DFT results

formula	symmetry	method	remark	result
monoclinic Ag5Zn2Al4	#12	r2SCAN	-	incompressibility 95 GPa
glassy Zr0.8Hf0.2O2	-	r²SCAN+rVV10	a learned potential made the glass	average Born effective charge of Hf 5.13 e; average Born effective charge of O -2.59 e; average Born effective charge of Zr 5.19 e